[r2SCAN+U and PBEsol+U] Zn4CoO5 [P3m1]: highest polar LO phonon frequency = 567 cm-1
[r2SCAN and r2SCAN+rVV10] trigonal W3Te4Se2 [P3m1, trigonal]: highest polar LO phonon frequency = 293 cm-1
[r2SCAN meta-GGA] orthorhombic YSi3N5 [P2_12_12_1, orthorhombic]: highest polar LO phonon frequency = 1247 cm-1
[r2SCAN meta-GGA] monoclinic CaY4S7 [Cm, monoclinic]: highest polar LO phonon frequency = 363 cm-1
[r2SCAN and PBEsol+U] NiGaCr4S8 [F-43m]: highest polar LO phonon frequency = 397 cm-1
[r2SCAN and r2SCAN+rVV10] rhombohedral Ba8SrSb6 [R-3, rhombohedral]: highest polar LO phonon frequency = 141 cm-1
[r2SCAN meta-GGA] CuRhGeS4 [Imma]: highest polar LO phonon frequency = 398 cm-1
[r2SCAN meta-GGA] tetragonal BaSm2PtO5 [P4/mbm, tetragonal]: highest polar LO phonon frequency = 702 cm-1
[r2SCAN+U and HSE06] AgMnV2O7 [C2]: highest polar LO phonon frequency = 973 cm-1
[r2SCAN meta-GGA] monoclinic AgPS3 [C2/m, monoclinic]: highest polar LO phonon frequency = 636 cm-1
[r2SCAN and r2SCAN+rVV10] trigonal CsCu3S2 [P-3m1, trigonal]: highest polar LO phonon frequency = 441 cm-1
[r2SCAN+U and HSE06] Sr2Cr2OSe2F2 [I4/mmm]: highest polar LO phonon frequency = 523 cm-1
[r2SCAN meta-GGA] orthorhombic BaZnOSe [Cmcm, orthorhombic]: highest polar LO phonon frequency = 625 cm-1
[r2SCAN+U and HSE06] rhombohedral MnHf(SO4)3 [R3c, rhombohedral]: highest polar LO phonon frequency = 1316 cm-1
[r2SCAN meta-GGA] Bi6ZnO8(SO4)2 [C2]: highest polar LO phonon frequency = 1191 cm-1
[r2SCAN meta-GGA] orthorhombic Na3AlAs2 [Ibam, orthorhombic]: highest polar LO phonon frequency = 348 cm-1